Simulation summary

Al₂Pt₃Rh in Pmc2₁; r2SCAN (remark: metallic, and in good metals electrons carry most of the heat); bulk modulus divided by modulus of rigidity 3.01; vl 4.77 km s⁻¹; transverse speed of sound 2.29 km s⁻¹; average sound speed v_avg 2.57 km s⁻¹; Debye characteristic temperature 315 K; theoretical minimum κL 0.88 W/(m K)
AuGa₂Sr₂ in C2/m; r2SCAN (remark: metallic, and in good metals electrons carry most of the heat); bulk modulus divided by modulus of rigidity 2.28; vl 3.18 km s⁻¹; transverse speed of sound 1.67 km s⁻¹; average sound speed v_avg 1.87 km s⁻¹; Debye characteristic temperature 184 K; theoretical minimum κL 0.40 W/(m K)
Ba2Sr2Bi2S in I4/mmm; r2SCAN+rVV10; bulk modulus divided by modulus of rigidity 1.60; vl 3.39 km s⁻¹; transverse speed of sound 1.98 km s⁻¹; average sound speed v_avg 2.19 km s⁻¹; Debye characteristic temperature 191 K; theoretical minimum κL 0.35 W/(m K)
Ca2Rh4ZnSb3 in P-4m2; r2SCAN (remark: metallic, and in good metals electrons carry most of the heat); bulk modulus divided by modulus of rigidity 3.76; vl 4.48 km s⁻¹; transverse speed of sound 1.98 km s⁻¹; average sound speed v_avg 2.24 km s⁻¹; Debye characteristic temperature 245 K; theoretical minimum κL 0.63 W/(m K)
SbSBr in Pnma; r2SCAN+rVV10; bulk modulus divided by modulus of rigidity 1.80; vl 2.93 km s⁻¹; transverse speed of sound 1.65 km s⁻¹; average sound speed v_avg 1.84 km s⁻¹; Debye characteristic temperature 183 K; theoretical minimum κL 0.39 W/(m K)
CoRh₈ in I4/mmm; r2SCAN (remark: metallic, and in good metals electrons carry most of the heat); bulk modulus divided by modulus of rigidity 1.82; vl 6.18 km s⁻¹; transverse speed of sound 3.48 km s⁻¹; average sound speed v_avg 3.87 km s⁻¹; Debye characteristic temperature 484 K; theoretical minimum κL 1.3 W/(m K)
AgN₇P₄ in Pmn2₁; r2SCAN; bulk modulus divided by modulus of rigidity 1.48; vl 7.33 km s⁻¹; transverse speed of sound 4.37 km s⁻¹; average sound speed v_avg 4.84 km s⁻¹; Debye characteristic temperature 639 K; theoretical minimum κL 1.8 W/(m K)
CoGeU in P6₃/mmc; r2SCAN (remark: metallic, and in good metals electrons carry most of the heat); bulk modulus divided by modulus of rigidity 2.10; vl 3.94 km s⁻¹; transverse speed of sound 2.13 km s⁻¹; average sound speed v_avg 2.38 km s⁻¹; Debye characteristic temperature 270 K; theoretical minimum κL 0.66 W/(m K)
CaMo₆Te₆ in P6̄; r2SCAN+rVV10 (remark: metallic, and in good metals electrons carry most of the heat); bulk modulus divided by modulus of rigidity 1.77; vl 3.45 km s⁻¹; transverse speed of sound 1.96 km s⁻¹; average sound speed v_avg 2.18 km s⁻¹; Debye characteristic temperature 221 K; theoretical minimum κL 0.48 W/(m K)
MnNdOSb in P4/nmm; r2SCAN; bulk modulus divided by modulus of rigidity 1.85; vl 4.18 km s⁻¹; transverse speed of sound 2.34 km s⁻¹; average sound speed v_avg 2.61 km s⁻¹; Debye characteristic temperature 282 K; theoretical minimum κL 0.65 W/(m K)
H₄LiN₂O₆RbS₂ in P1̄; r2SCAN; bulk modulus divided by modulus of rigidity 1.94; vl 3.95 km s⁻¹; transverse speed of sound 2.18 km s⁻¹; average sound speed v_avg 2.43 km s⁻¹; Debye characteristic temperature 316 K; theoretical minimum κL 0.88 W/(m K)
CoPZr₂ in Amm2; r2SCAN (remark: metallic, and in good metals electrons carry most of the heat); bulk modulus divided by modulus of rigidity 1.74; vl 6.24 km s⁻¹; transverse speed of sound 3.56 km s⁻¹; average sound speed v_avg 3.96 km s⁻¹; Debye characteristic temperature 460 K; theoretical minimum κL 1.1 W/(m K)
N₂S₃Y₄ in Pnnm; r2SCAN; bulk modulus divided by modulus of rigidity 1.72; vl 5.53 km s⁻¹; transverse speed of sound 3.17 km s⁻¹; average sound speed v_avg 3.52 km s⁻¹; Debye characteristic temperature 384 K; theoretical minimum κL 0.89 W/(m K)
RhRu₂Sc₄Sn in R3̄m; r2SCAN (remark: metallic, and in good metals electrons carry most of the heat); bulk modulus divided by modulus of rigidity 2.57; vl 5.33 km s⁻¹; transverse speed of sound 2.70 km s⁻¹; average sound speed v_avg 3.03 km s⁻¹; Debye characteristic temperature 346 K; theoretical minimum κL 0.88 W/(m K)
YGeSi in Cmcm; r2SCAN (remark: metallic, and in good metals electrons carry most of the heat); bulk modulus divided by modulus of rigidity 1.54; vl 5.54 km s⁻¹; transverse speed of sound 3.27 km s⁻¹; average sound speed v_avg 3.62 km s⁻¹; Debye characteristic temperature 391 K; theoretical minimum κL 0.89 W/(m K)
Hf₃S₄ in Cmmm; r2SCAN (remark: metallic, and in good metals electrons carry most of the heat); bulk modulus divided by modulus of rigidity 2.08; vl 4.71 km s⁻¹; transverse speed of sound 2.55 km s⁻¹; average sound speed v_avg 2.85 km s⁻¹; Debye characteristic temperature 318 K; theoretical minimum κL 0.77 W/(m K)
AgCCoSc₂ in P4/mmm; r2SCAN (remark: metallic, and in good metals electrons carry most of the heat); bulk modulus divided by modulus of rigidity 1.77; vl 6.14 km s⁻¹; transverse speed of sound 3.49 km s⁻¹; average sound speed v_avg 3.88 km s⁻¹; Debye characteristic temperature 464 K; theoretical minimum κL 1.2 W/(m K)
Bi₂OY₂ in C2/m; r2SCAN+rVV10 (remark: metallic, and in good metals electrons carry most of the heat); bulk modulus divided by modulus of rigidity 1.90; vl 3.51 km s⁻¹; transverse speed of sound 1.95 km s⁻¹; average sound speed v_avg 2.17 km s⁻¹; Debye characteristic temperature 220 K; theoretical minimum κL 0.48 W/(m K)
RbYMgTe3 in Cmcm; r2SCAN+rVV10; bulk modulus divided by modulus of rigidity 1.67; vl 2.93 km s⁻¹; transverse speed of sound 1.69 km s⁻¹; average sound speed v_avg 1.88 km s⁻¹; Debye characteristic temperature 171 K; theoretical minimum κL 0.33 W/(m K)
Co₃Ti₄W in P4/mmm; r2SCAN (remark: metallic, and in good metals electrons carry most of the heat); bulk modulus divided by modulus of rigidity 2.18; vl 5.77 km s⁻¹; transverse speed of sound 3.08 km s⁻¹; average sound speed v_avg 3.44 km s⁻¹; Debye characteristic temperature 424 K; theoretical minimum κL 1.1 W/(m K)
V4Cr3Al in P4/mmm; r2SCAN (remark: metallic, and in good metals electrons carry most of the heat); bulk modulus divided by modulus of rigidity 1.78; vl 5.97 km s⁻¹; transverse speed of sound 3.38 km s⁻¹; average sound speed v_avg 3.76 km s⁻¹; Debye characteristic temperature 476 K; theoretical minimum κL 1.3 W/(m K)
C₁₄H₁₂F₂MnO₆ in P2₁/c; r2SCAN+rVV10; bulk modulus divided by modulus of rigidity 2.93; vl 4.07 km s⁻¹; transverse speed of sound 1.97 km s⁻¹; average sound speed v_avg 2.21 km s⁻¹; Debye characteristic temperature 311 K; theoretical minimum κL 0.99 W/(m K)
Ba2RhPdSn4 in Amm2; r2SCAN (remark: metallic, and in good metals electrons carry most of the heat); bulk modulus divided by modulus of rigidity 2.52; vl 3.43 km s⁻¹; transverse speed of sound 1.75 km s⁻¹; average sound speed v_avg 1.96 km s⁻¹; Debye characteristic temperature 194 K; theoretical minimum κL 0.42 W/(m K)
GeInNbO₆ in P4₂nm; r2SCAN; bulk modulus divided by modulus of rigidity 2.19; vl 7.55 km s⁻¹; transverse speed of sound 4.02 km s⁻¹; average sound speed v_avg 4.50 km s⁻¹; Debye characteristic temperature 597 K; theoretical minimum κL 1.7 W/(m K)
Pr₄S₁₂Si₃ in R3c; r2SCAN; bulk modulus divided by modulus of rigidity 2.88; vl 4.65 km s⁻¹; transverse speed of sound 2.27 km s⁻¹; average sound speed v_avg 2.55 km s⁻¹; Debye characteristic temperature 268 K; theoretical minimum κL 0.64 W/(m K)
La5Al2Te2 in Cmce; r2SCAN+rVV10 (remark: metallic, and in good metals electrons carry most of the heat); bulk modulus divided by modulus of rigidity 2.24; vl 3.72 km s⁻¹; transverse speed of sound 1.97 km s⁻¹; average sound speed v_avg 2.20 km s⁻¹; Debye characteristic temperature 206 K; theoretical minimum κL 0.42 W/(m K)
Ba₂GeSi in Amm2; r2SCAN (remark: metallic, and in good metals electrons carry most of the heat); bulk modulus divided by modulus of rigidity 1.64; vl 3.56 km s⁻¹; transverse speed of sound 2.07 km s⁻¹; average sound speed v_avg 2.29 km s⁻¹; Debye characteristic temperature 214 K; theoretical minimum κL 0.42 W/(m K)
KTi2Cl6 in C2/m; r2SCAN+U+rVV10; bulk modulus divided by modulus of rigidity 2.23; vl 3.92 km s⁻¹; transverse speed of sound 2.08 km s⁻¹; average sound speed v_avg 2.32 km s⁻¹; Debye characteristic temperature 231 K; theoretical minimum κL 0.50 W/(m K)
CoMnCr2Se6 in R3; r2SCAN (remark: metallic, and in good metals electrons carry most of the heat); bulk modulus divided by modulus of rigidity 2.23; vl 4.71 km s⁻¹; transverse speed of sound 2.49 km s⁻¹; average sound speed v_avg 2.79 km s⁻¹; Debye characteristic temperature 309 K; theoretical minimum κL 0.75 W/(m K)
Zn(NO3)2 in Pa-3; r2SCAN; bulk modulus divided by modulus of rigidity 3.67; vl 4.75 km s⁻¹; transverse speed of sound 2.12 km s⁻¹; average sound speed v_avg 2.39 km s⁻¹; Debye characteristic temperature 314 K; theoretical minimum κL 0.97 W/(m K)
AuLaNi₂ in Pmma; r2SCAN (remark: metallic, and in good metals electrons carry most of the heat); bulk modulus divided by modulus of rigidity 3.80; vl 3.63 km s⁻¹; transverse speed of sound 1.60 km s⁻¹; average sound speed v_avg 1.81 km s⁻¹; Debye characteristic temperature 206 K; theoretical minimum κL 0.56 W/(m K)
AuBaFSe in Cmme; r2SCAN; bulk modulus divided by modulus of rigidity 2.70; vl 3.12 km s⁻¹; transverse speed of sound 1.55 km s⁻¹; average sound speed v_avg 1.74 km s⁻¹; Debye characteristic temperature 181 K; theoretical minimum κL 0.42 W/(m K)